We ran rVV10 on an ultrathin sheet of ordered HfSe<sub>1.25</sub>Te<sub>0.75</sub> (space group Pm) (1 layer) and found that its cleavage energy E<sub>cl</sub> is 0.38 J m-2.
When Pd<sub>8</sub>Al<sub>2</sub>Sb (space group C2/m) is calculated with r²SCAN, the interband ε<sub>2</sub> at 3 eV is 9.4 and the interband ε<sub>2</sub> at 5 eV is 5.9.
We ran r²SCAN on RaSiO3 (space group Pm-3m) and found that its average volume per atom is 11.7 Å3/atom.
We ran r2SCAN+rVV10 on C<sub>7</sub>H<sub>3</sub>BrFNO<sub>3</sub> (space group P2<sub>1</sub>) and found that its K/μ is 2.09, its v<sub>l</sub> is 3.44 km/s, its shear wave velocity is 1.86 km/s, its Debye sound velocity v<sub>D</sub> is 2.07 km/s, its Θ<sub>D</sub> is 271 K and its theoretical minimum κ<sub>L</sub> is 0.77 W/mK.
We ran r2SCAN+rVV10 shifted to the HSE06 gap on Cs<sub>2</sub>SiTeSeS (space group C2/m) and found that its RI (long-wavelength limit) is 2.04, its electronic contribution to the dielectric constant is 4.16, its refractive index at 589 nm is 2.13, its long-wavelength refractive-index anisotropy is 0.203, its birefringence Δn at 589 nm is 0.270 and its Abbe number V<sub>d</sub> is 15.
When BaLaBi<sub>2</sub>S<sub>6</sub>(011) (space group P2<sub>1</sub>/c) (S-terminated, with S beneath, from the bulk band edges) is calculated with HSE, the conduction band minimum below the vacuum level is 3.89 eV.
We ran RS-DDH on KSrRhH<sub>6</sub> (space group F-43m) (+3% biaxial strain in the (110) plane) and found that its calculated E<sub>gap</sub> is 5.32 eV.
When the 121Sb Mössbauer resonance in Ba<sub>5</sub>BiSbO<sub>2</sub> (space group P4/mmm) is calculated with r2SCAN+rVV10, the Sb isomer shift relative to InSb is 1.16 mm/s, the quadrupolar coupling constant at the Sb nucleus is -2.49 mm/s, the main component V<sub>zz</sub> of the EFG tensor at Sb is 5.69 ×10²¹ V/m² and the Sb quadrupolar asymmetry parameter η<sub>Q</sub> is 0.00.
When Al<sub>0.39</sub>Si<sub>0.31</sub>Hf<sub>0.21</sub>Zr<sub>0.09</sub>O<sub>0.722</sub>N<sub>0.722</sub> glass is calculated with r2SCAN+rVV10 (remark: a learned potential made the glass; this method failed its lab check; its conductivities tend to be low), the Allen-Feldman thermal conductivity at 100 K is 0.366 W/mK, the Allen-Feldman thermal conductivity at 150 K is 0.557 W/mK, the Allen-Feldman thermal conductivity at 200 K is 0.707 W/mK, the Allen-Feldman thermal conductivity at 250 K is 0.821 W/mK, the Allen-Feldman thermal conductivity at 400 K is 1.02 W/mK and the Allen-Feldman thermal conductivity at 500 K is 1.09 W/mK.
We ran r2SCAN+rVV10 on BaEr2Se4 (space group Pnma) and found that its Ba RMS displacement per axis at 298 K is 0.096 Å, its Er RMS displacement per axis at 298 K is 0.089 Å and its Se RMS displacement per axis at 298 K is 0.091 Å.
When V6CoRh5 (space group Immm) is calculated with r²SCAN, the total magnetic moment per atom is 0.07 μB/atom.
When ZnAu<sub>2</sub>(CN)<sub>8</sub>·8H<sub>2</sub>O (space group P-1) is calculated with r2SCAN+rVV10, the electron occupation of the 2p subshell per oxygen atom is 5.0, the O 2p-band center vs. VBM (occupied states) is -3.19 eV, the electron occupation of the 2p subshell per nitrogen atom is 3.6, the N 2p-band center vs. VBM (occupied states) is -2.39 eV, the electron occupation of the 1s subshell per hydrogen atom is 0.4 and the H 1s-band center vs. VBM (occupied states) is -6.30 eV.
When PdAuBi (space group I4mm) is calculated with HSE, the calculated band gap in the presence of spin-orbit coupling is 0.00 eV.
We ran GGA-PBEsol on the (001) surface of Pd7Cu4In (space group P-1) (19.8 Å film) and found that its electronic density of states near the Fermi level (within about 0.2 eV) is 0.528 states/eV per atom.
We ran PET-OMat-S (machine-learned potential) on a platinum substitutional on rhodium in NbRh (space group P4/mmm) (1 in 16) and found that its substitution energy E<sub>sub</sub> is -0.58 eV.
We ran r2SCAN with HSE06 band edges on a fluorine substitutional on sulfur in chalcopyrite CuGaS<sub>2</sub> and found that its transition level ε(+/−) measured from the VBM is 1.34 eV and its transition level ε(+/−) measured down from the CBM is 0.80 eV.
When Rb<sub>4</sub>SnO<sub>4</sub>(101) (space group P-1) is calculated with r²SCAN, the γ<sub>surf</sub> is 0.33 J m-2.
When a (010) slab of CaPb<sub>2</sub>Te<sub>3</sub> (about 10 Å thick) is calculated with HSE, the calculated E<sub>g</sub>^dir is 1.833 eV.
When In<sub>2</sub>Ga<sub>2</sub>NAs<sub>3</sub> (space group R3m) is calculated with GGA-PBEsol (remark: without LO-TO splitting), the ω<sub>max</sub>(Γ) is 503 cm-1.
We ran HSE on a sulfur substitutional on oxygen in ZnSeO<sub>3</sub> (space group Pnma) (site 8d at 0.19 0.08 0.37) (remark: further charges may be stable) and found that its transition level ε(4+/3+) measured from the VBM is 0.32 eV, its transition level ε(4+/3+) measured down from the CBM is 4.85 eV, its transition level ε(3+/2+) measured from the VBM is 0.66 eV, its transition level ε(3+/2+) measured down from the CBM is 4.51 eV, its transition level ε(2+/0) measured from the VBM is 1.35 eV and its transition level ε(2+/0) measured down from the CBM is 3.83 eV.
We ran r²SCAN on La<sub>2</sub>O<sub>2</sub>(CO<sub>3</sub>) (space group C2/c) and found that its shortest C–O bond length is 1.28 Å and its shortest La–O bond length is 2.39 Å.
We ran r2SCAN+rVV10 with HSE06 band edges on the fcc Ag(110)/hexagonal SrP(10-10) interface (remark: this method failed a lab check: a barrier's change between two metals on one substrate) and found that its electron injection barrier is 0.740 eV and its hole injection barrier is 0.396 eV.
When ordered Sb<sub>2</sub>Se<sub>2.5</sub>S<sub>0.5</sub> (space group R3m) (temperature: 600, bands: hse06, carriers: holes, doping: 19) is calculated with AMSET without the carriers' screening of phonons (r2SCAN's bands fitted to HSE06's, with spin-orbit coupling), the μ<sub>p</sub> at 600 K from AMSET is 27 cm²/Vs, the AMSET hole mobility along the second-best axis at 600 K is 33 cm²/Vs, the polar optical phonon (POP) fraction of intrinsic hole scattering at 600 K is 90 %, the intrinsic hole–polar-phonon scattering rate at 600 K is 109.5 per ps, the AMSET-calculated mobility at 600 K for a hole concentration of 10¹⁹ cm⁻³ is 25 cm²/Vs and the AMSET electrical conductivity at 600 K for a hole concentration of 10¹⁹ cm⁻³ is 41 S/cm.
When a random alloy of Sc1.25Lu0.75O3 (space group Ia-3) is calculated with r²SCAN, the mean first-shell distance R for Sc–O pairs is 2.14 Å and the mean first-shell distance R for Lu–O pairs is 2.21 Å.